Calculated properties

orthorhombic WNiAl [#65] by PBEsol => density of states within about 0.2 eV of the Fermi level 0.629 states/eV per atom